ordered AgSn0.5Si0.5Te2 (space group Fmm2) | DFT (PBEsol) | unit cell volume 984.5 Å³ | number of atoms in the cell 32
Al2Pd8Sb (space group C2/m) | DFT (r2SCAN) | unit cell volume 337.5 Å³ | number of atoms in the cell 22
O16Sn7Zr (space group Immm) | hybrid DFT (HSE06) | unit cell volume 582.2 Å³ | number of formula units Z 2
Al2GaN3 (space group Cm) | PET-OMAD-S (machine-learned potential) | unit cell volume (24 atoms) 258.5 Å³ | volume per atom 10.77 Å³
B4 magnesium monosulfide | PET-OMat-S (machine-learned potential) | unit cell volume (Z = 2) 92.31 Å³ | volume per atom 23.08 Å³
Bi4HgSn2Zn (space group I-4) | DFT (r2SCAN) | unit cell volume 585.2 Å³ | number of formula units Z 2 | volume per atom 36.58 Å³
rutile MgF2 (space group P42/mnm) | hybrid DFT (HSE06) | unit cell volume 65.76 Å³ | number of atoms in the cell 6 | volume per atom 10.96 Å³
molybdenum hemicarbide (Mo2C) (space group Pbcn) | DFT (PBE) | unit cell volume 150.4 Å³ | number of formula units Z 4 | volume per atom 12.54 Å³
GaLiSe4Si (space group I-4) | r2SCAN+rVV10 | unit cell volume 331.4 Å³ | number of formula units Z 2
NiGa2Se4 (space group P-42m) | SCAN+rVV10 | unit cell volume (7 atoms) 162.2 Å³
δ-yttrium(II) hydride (space group Fm-3m) | DFT (PBEsol) | unit cell volume (Z = 4) 136.8 Å³ | volume per atom 11.40 Å³
GeHf3Si (space group Cmmm) | DFT (r2SCAN) | unit cell volume 366.8 Å³ | number of formula units Z 4
body-centered cubic gold | RPBE | unit cell volume (2 atoms) 37.07 Å³
BInN5Sc3 (space group R3m) | SevenNet-0 (machine-learned potential) | unit cell volume (hexagonal axes) 309.9 Å³ | number of atoms in the cell 30
BiGeSbSe4 (space group I-4m2) | DFT (PBEsol) | unit cell volume 368.3 Å³ | number of formula units Z 2
MAX-phase InNZr2 | DFT (r2SCAN) | unit cell volume (Z = 2) 139.8 Å³ | volume per atom 17.47 Å³